Calculated properties

- Ba2CaHf2ZrO9 (space group Amm2): SevenNet-l3i5 (machine-learned potential) unit cell volume (30 atoms) 442.0 Å³